First-principles data

## CaCuTe2 (P4/mmm), on the lattice of CaAgTe2
PBEsol results
reflectance at 589 nm: 36.14 %
refractive index at 589 nm: 2.953
extinction coefficient at 589 nm: 1.694
refractive index at 193 nm: 1.465
extinction coefficient at 193 nm: 1.828

## rhombohedral LaCuO3 (R-3c)
BEEF-vdW results
reflectance at 589 nm: 44.01 %
refractive index at 589 nm: 1.317
extinction coefficient at 589 nm: 2.010
refractive index at 193 nm: 2.353
extinction coefficient at 193 nm: 0.414

## SrAuAs (P63/mmc)
r2SCAN results
reflectance at 589 nm: 46.30 %
refractive index at 589 nm: 4.608
extinction coefficient at 589 nm: 1.696
refractive index at 193 nm: 1.477
extinction coefficient at 193 nm: 1.446

## cubic TaPt (Pm-3m)
r²SCAN+rVV10 results
reflectance at 589 nm: 83.23 %
refractive index at 589 nm: 0.653
extinction coefficient at 589 nm: 3.585
refractive index at 193 nm: 2.379
extinction coefficient at 193 nm: 2.754